We ran r2SCAN+rVV10 on A7 Sb and found that its unit cell volume (hexagonal axes, 6 atoms) is 184.0 Å³.
We ran r²SCAN on La2TiAu4O2 (Ccce) and found that its unit cell volume is 722.9 Å³ and its number of formula units Z is 4.
When CeFe2P2 (I4/mmm) is calculated with HSE, the unit cell volume (10 atoms) is 137.8 Å³.
When Ca5Pd2Au2 (Cmce) is calculated with r²SCAN, the unit cell volume is 916.9 Å³ and the number of atoms in the cell is 36.
We ran PBE+D3(BJ) on 1T-HfS2 and found that its unit cell volume is 64.68 Å³ and its number of atoms in the cell is 3.
We ran r²SCAN on Li8Th3ZrTe12 (P2) and found that its cell volume is 755.3 Å³ and its number of formula units Z is 1.
We ran SG4 on Ta4NiCo (I422) and found that its unit cell volume is 182.2 Å³ and its number of atoms in the cell is 12.
We ran GGA-PBE on CaPt2Al3 (P6/mmm) and found that its unit cell volume (Z = 1) is 109.3 Å³.
We ran r²SCAN on Ir4As4TeSe3 (R3) and found that its volume of the conventional unit cell (hexagonal axes) is 659.8 Å³ and its number of formula units Z is 3.
We ran r2SCAN+U on CaMg14VO16 (P4/mmm) and found that its volume of the unit cell (32 atoms) is 309.8 Å³.
When ordered Mg0.2Cd0.8O (I4/m) is calculated with r²SCAN, the conventional cell volume is 249.6 Å³ and the number of atoms in the cell is 20.
When Ta6O (C2/m) is calculated with r²SCAN, the conventional cell volume is 227.8 Å³ and the number of atoms in the cell is 14.